Crystal, Symmetry, Theory, Theoretical least direct gap by G0W0 with spin-orbit coupling [eV], Theoretical excess of the least direct gap over the band gap by G0W0 with spin-orbit coupling [eV]
monoclinic W3Se6S4, C2, G₀W₀@r2SCAN (with r2SCAN's spin-orbit coupling added), 2.03, 0.15
monoclinic MgTeO4, P2/c, G₀W₀@r2SCAN (with r2SCAN's spin-orbit coupling added), 4.75, 0.11
orthorhombic InSr3P3, Pnma, G₀W₀@r2SCAN (with r2SCAN's spin-orbit coupling added), 1.73, 0.00
tetragonal Ag2SrF8, I422, G₀W₀@r2SCAN (with r2SCAN's spin-orbit coupling added), 5.60, 0.15
rhombohedral WScN3, R3c, G₀W₀@r2SCAN (with r2SCAN's spin-orbit coupling added), 2.21, 0.03
tetragonal Ba8Sb4H2O, I4/mmm, G₀W₀@r2SCAN (with r2SCAN's spin-orbit coupling added), 1.31, 0.00
rhombohedral SeO3, R-3c, G₀W₀@r2SCAN (with r2SCAN's spin-orbit coupling added), 2.35, 0.00